crystal & symmetry & method & result \\
\hline
PbLa3O6 & R-3 & r2SCAN & unit cell volume (hexagonal axes, 60 atoms) 1081 Å³; volume per atom 18.02 Å³ \\
KLaNiN$_{2}$ & R$\bar{3}$m, no. 166 & r2SCAN & unit cell volume (hexagonal axes, 30 atoms) 658.8 Å³ \\
fcc cobalt & - & PBEsol & unit cell volume 41.50 Å³; number of atoms in the cell 4; volume per atom 10.38 Å³ \\
CuSn & I4/mmm & r2SCAN+rVV10 & unit cell volume (Z = 4) 150.9 Å³ \\
LiNbO3-type magnesium metatitanate & - & MACE-MPA-0 (machine-learned potential) & unit cell volume (hexagonal axes, 30 atoms) 317.9 Å³ \\
alpha-germanium monoselenide & Pnma, no. 62 & r2SCAN+rVV10 & unit cell volume (Z = 4) 189.2 Å³ \\
ZrNbSe$_{4}$ & P2/m, no. 10 & rev-vdW-DF2 & unit cell volume (Z = 1) 138.6 Å³ \\
TiMoCo$_{4}$Ag$_{2}$ & P$\bar{4}$m2, no. 115 & PBEsol & unit cell volume (Z = 1) 101.8 Å³ \\
Bi1 Ir1 Ti6 & Pm-3, no. 200 & PET-OMat-S (machine-learned potential) & unit cell volume 136.8 Å³; number of formula units Z 1 \\
double perovskite LiPr$_{2}$OsO$_{6}$ & - & r2SCAN & unit cell volume 246.4 Å³; number of formula units Z 2 \\
strontium stannate (SrSnO$_{3}$) & Imma, no. 74 & MACE-MPA-0 (machine-learned potential) & unit cell volume (Z = 4) 274.8 Å³ \\
Zr$_{4}$N$_{4}$SCl$_{2}$ & R$\bar{3}$m, no. 166 & r2SCAN+D4 & unit cell volume (hexagonal axes) 532.3 Å³; number of formula units Z 3; volume per atom 16.13 Å³ \\
Lu$_{2}$Bi$_{2}$O$_{5}$Se & I$\bar{4}$m2, no. 119 & HSE06+D3 & unit cell volume 319.0 Å³; number of atoms in the cell 20; volume per atom 15.95 Å³ \\
Pd3AgAu2O6 & P2/m & r2SCAN & unit cell volume 164.9 Å³; number of atoms in the cell 12; volume per atom 13.74 Å³ \\
Sr$_{2}$LaNbO$_{6}$ & P4/mmm, no. 123 & SevenNet-l3i5 (machine-learned potential) & unit cell volume 164.2 Å³; number of atoms in the cell 10 \\
SnPtS4 & C2/m & PBE+D3(BJ) & unit cell volume (24 atoms) 500.3 Å³ \\